AlKSiO4 (space group I-4) / a learned potential, harmonic, at constant volume, on a structure that the potential relaxed and DFT didn't / harmonic heat capacity at 298 K by a learned potential 117.6 J/(mol K); vs measured: AlKSiO4 (kaliophillite): heat capacity 119.7 J/(mol K) (298.15 K)
SrS3O10 (space group P1) / a learned potential, harmonic, at constant volume, on a structure that the potential relaxed and DFT didn't / harmonic heat capacity at 298 K by a learned potential 220 J/(mol K)